Simulation summary

Crystal	Symmetry	Method	Remark	Total spin moment per formula unit [μB]
NaCu₃F₇	C2/c	r²SCAN+U	-	0.00
VSnSe4	P-3m1	r2SCAN	another spin order may be lower	1.09
Li₇GaSi	P3m1	r2SCAN	-	0.00
Fe₃Cr₂Si₃O₁₂	Ia-3d	r²SCAN+U	the magnetic order is undecided	18.0
Sr₂SbF	R-3m	r2SCAN	-	0.00
Ti4TcMn	Pmmn	r2SCAN	-	0.00
Be₂InSi₂N₅	Pc	r2SCAN	-	0.00
BPF6	P3	r²SCAN+rVV10	-	0.00
tolbachite (CuCl₂)	C2/m	r²SCAN+rVV10	-	0.00
InAl₃O₆	R3	r2SCAN	-	0.00
Ru₂Rh₃Ag₃	Pmm2	HSE06	another spin order may be lower	8.03
SrFeAlO₄	I-4	r²SCAN+U	-	0.00